Computed values

1. VHfSi₂C₄ (P3m1): MS-PBEl cell volume V (8 atoms) 96.33 Å³
2. Fe₁₁CaO₁₆ (Pm): r2SCAN+U unit-cell volume (Z = 1) 314.2 Å³
3. Ga₃Ge₂ (P-3m1): DFT (r2SCAN) volume of the unit cell 1662 Å³, number of atoms in the cell 80
4. NiRh₂Hf (P4/mmm): DFT (PBEsol) unit cell volume 56.27 Å³, number of formula units Z 1